Calculations on CoSO4 (Pnma) with r2SCAN+U yield a specific isochoric heat capacity c_v at T = 298 K of 0.626 kJ/(kg K).
With r2SCAN+rVV10, we obtain for Sr3BiN (Pm-3m) a specific isochoric heat capacity c_v at T = 298 K of 0.243 kJ/(kg K).
Calculations on CdSiSb2 (I-42d) with r2SCAN+rVV10 yield a specific isochoric heat capacity c_v at T = 298 K of 0.243 kJ/(kg K).
Calculations on orthorhombic AgN2NaO4 (Fdd2) with r2SCAN meta-GGA yield a specific isochoric heat capacity c_v at T = 298 K of 0.664 kJ/(kg K).
Calculations on orthorhombic Ge2Na2S5 (Cmcm) with r2SCAN meta-GGA yield a specific isochoric heat capacity c_v at T = 298 K of 0.577 kJ/(kg K).
Calculations on MgZn2S3 (Imm2) with r2SCAN meta-GGA yield a specific isochoric heat capacity c_v at T = 298 K of 0.531 kJ/(kg K).
Calculations on tetragonal Ga2GeMgN4 (I-42m) with r2SCAN meta-GGA yield a specific isochoric heat capacity c_v at T = 298 K of 0.470 kJ/(kg K).
With r2SCAN+rVV10, we obtain for monoclinic Hf2MnSe6Tl2 (C2/m) a specific isochoric heat capacity c_v at T = 298 K of 0.205 kJ/(kg K).
Calculations on monoclinic BaGe2O7Zr (C2) with r2SCAN meta-GGA yield a specific isochoric heat capacity c_v at T = 298 K of 0.426 kJ/(kg K).
Calculations on orthorhombic O4SbSc (Cmmm) with r2SCAN meta-GGA yield a specific isochoric heat capacity c_v at T = 298 K of 0.474 kJ/(kg K).
Calculations on orthorhombic CaF3K (Pnma) with r2SCAN meta-GGA yield a specific isochoric heat capacity c_v at T = 298 K of 0.826 kJ/(kg K).
Calculations on Li2AlO(BO3) (P21/c) with r2SCAN meta-GGA yield a specific isochoric heat capacity c_v at T = 298 K of 1.07 kJ/(kg K).